Calculated properties

compound & symmetry & case & method & remark & result \\
\hline
NiScC$_2$ & Amm2 & - & r²SCAN & - & D(E) averaged from about 0.2 eV below to about 0.2 eV above E$_F$ 0.305 states/eV per atom; Fermi velocity averaged over the Fermi surface 3.352 10⁵ m/s; isotropically averaged Drude plasma energy 3.101 eV; (ρλ)_avg over directions 20.41 10⁻¹⁶ Ω m² \\
RhLa$_2$ (11-20) surface & R-3m & 4.2 Å film & optPBE-vdW & - & calculated bandgap energy 0.00 eV \\
Ga$_5$ZnY & P4/mmm & - & r²SCAN & - & worst-axis ρ$_{0λ}$ 14.2 ×10⁻¹⁶ Ω m² \\
Ga$_3$Cu$_2$NiZrHf$_2$ & Amm2 & - & r²SCAN & - & Hf-5d N(E$_F$) per eV per Hf atom 0.58; Zr-4d N(E$_F$) per eV per Zr atom 0.68; Ni-3d N(E$_F$) per eV per Ni atom 0.21; Cu-3d N(E$_F$) per eV per Cu atom 0.14; Ga-4s N(E$_F$) per eV per Ga atom 0.008; Ga-4p N(E$_F$) per eV per Ga atom 0.16 \\
RhPt$_2$Sb & Cmmm & - & r²SCAN & - & worst-axis ρ$_{0λ}$ 31.2 ×10⁻¹⁶ Ω m² \\
Y$_4$CON$_2$ & R-3m & - & PBEsol & - & shear modulus G 88 GPa; modulus of elasticity 219 GPa \\
SnSe monolayer/Os(10-10) & - & - & r2SCAN+rVV10 with HSE06 band edges & the sheet didn't stay whole; this method failed a lab check: a barrier's change between two contacts, against spectra & n-type SBH 0.639 eV; p-type SBH 0.906 eV \\
zircon-type CrEuO$_4$ & - & at 300 K & r²SCAN & - & κ$_L$ along a 5.5 W/m-K; lattice thermal conductivity along [010] 5.5 W/m-K; c-axis lattice thermal conductivity 7.0 W/m-K \\